First-principles data

Compound; Space group; Method; Result
Ga2LiO6Sb; Pmn21; r²SCAN; "unit cell volume 206.8 Å³; number of formula units Z 2"
BiBrO2Sn; I4mm; r2SCAN+rVV10; "unit cell volume 198.7 Å³; number of formula units Z 2"
intermetallic LaAgZn2; R3m; MACE-MPA-0 (machine-learned potential); unit cell volume (hexagonal axes, Z = 3) 267.3 Å³
Au2SnSb2; R-3m; GGA-PBEsol; "unit cell volume (hexagonal axes) 352.6 Å³; number of formula units Z 3"
HfCo3Al2; P-3m1; r²SCAN; "unit cell volume 155.5 Å³; number of atoms in the cell 12; volume per atom 12.96 Å³"
intermetallic V5Al; Cmmm; GGA-PBEsol; "unit cell volume 159.5 Å³; number of atoms in the cell 12; volume per atom 13.29 Å³"
intermetallic Ta5Pt; Cmmm; PET-OMat-S (machine-learned potential); "unit cell volume 212.0 Å³; number of formula units Z 2; volume per atom 17.67 Å³"
BeB2C2; Pmmn; r²SCAN; unit cell volume (20 atoms) 155.6 Å³